Computed values

HSE06 hybrid DFT run on Cs2Er2HfTe6 in C2/m (remark: 4f levels left out) finished: theoretical E_gap = 1.43 eV
r²SCAN+U run on LaBiZnFeO6 in Pc finished: elastic modulus c46 = -5.1 GPa
r2SCAN meta-GGA run on Co5Pt2 in C2/m finished: shortest Co–Co distance = 2.52 Å, nearest-neighbour Co–Pt distance = 2.55 Å
r²SCAN+rVV10 run on Im-3m W(110) on F-43m CuI(100) finished: minimum distance across the interface d_min = 2.55 Å, interface dipole = -0.0959 eV
r2SCAN meta-GGA run on Ca2Ag3Al4Sn in P-4m2 finished: Ca 3d PDOS at EF (states/eV/Ca atom) = 0.36, Ag 4d PDOS at EF (states/eV/Ag atom) = 0.061, Al 3p PDOS at EF (states/eV/Al atom) = 0.47, Sn 5s PDOS at EF (states/eV/Sn atom) = 0.038, Sn 5p PDOS at EF (states/eV/Sn atom) = 0.23
r2SCAN meta-GGA run on Fe3Ni in Fm-3m finished: m(Ni) = 1.06 μ_B
r²SCAN+rVV10 run on AgBi5Te8 in F-43m finished: vibrational contribution to the free energy at 50 K = 12 meV atom⁻¹, vibrational contribution to the free energy at 100 K = 1 meV atom⁻¹, vibrational contribution to the free energy at 200 K = -36 meV atom⁻¹, vibrational contribution to the free energy at 298 K = -86 meV atom⁻¹, vibrational contribution to the free energy at 600 K = -282 meV atom⁻¹, vibrational contribution to the free energy at 1000 K = -602 meV atom⁻¹
r2SCAN meta-GGA run on Ca2NI in P6_3/mmc finished: ratio of bulk to shear moduli (K/G) = 1.54, longitudinal wave velocity = 5.06 km s⁻¹, shear-wave speed cs = 2.99 km s⁻¹, Debye sound velocity vD = 3.31 km s⁻¹, Debye temperature = 348 K, minimum lattice thermal conductivity κ_min = 0.76 W/(m·K)
r2SCAN meta-GGA run on La2EuS4 in I-42d finished: m(Eu) = 6.79 μ_B
r2SCAN meta-GGA run on BaCaSn in P4/nmm finished: E_hull = 11 meV atom⁻¹, cohesive energy = 3.27 eV atom⁻¹, crystal density = 4.20 g/cm³, E_form (SOC) = -0.816 eV atom⁻¹
MACE-MPA-0 (machine-learned potential) run on Nb6SnBi in Pm-3 finished: volume per atom = 19.1 Å³ per atom
r²SCAN+rVV10+SOC run on C10H9BrClNO2 in P2_1, at 4 GPa finished: electron effective mass = 2.39 m_e
r2SCAN meta-GGA run on ScMgPt2 in Cmmm finished: absorptive part of the interband relative permittivity at 3 eV = 6.7, absorptive part of the interband relative permittivity at 5 eV = 11
HSE06 with spin–orbit coupling run on BaZnOSe in Cmcm, p-type carriers finished: S at carrier concentration 1e+18 cm⁻³ and T = 300 K = 463 μV K⁻¹, S at carrier concentration 1e+19 cm⁻³ and T = 300 K = 270 μV K⁻¹, S at carrier concentration 1e+20 cm⁻³ and T = 300 K = 108 μV K⁻¹, S at carrier concentration 1e+21 cm⁻³ and T = 300 K = 32 μV K⁻¹
r²SCAN+rVV10 with HSE06 band edges run on Ba2HfSe2S2 in I4/mmm, S on Se's site, in the growth that favours it most (remark: further charges may be stable) finished: defect formation enthalpy with the Fermi energy at midgap = -0.06 eV
HSE06 hybrid DFT run on LiPd5As in P4/mmm finished: volume per atom = 15.4 Å³ per atom